Calculated properties

r²SCAN predicts that tetragonal potassium azide has an electron band mass of 1.20 m₀.
r²SCAN gives BaIn$_2$F$_8$ in C2/m an electron band mass of 0.49 m₀.
optB88-vdW predicts that SnZnSe$_2$ in P6$_3$mc has an electron band mass of 0.27 m₀.
r²SCAN predicts that MnCr2S4 in C2/m has an electron band mass of 3.80 m₀.